Computed values

1. NbMoS₄ (space group Cm, no. 8), two-dimensional crystal, 1 layer: optB88-vdW cleaving energy 0.57 J/m2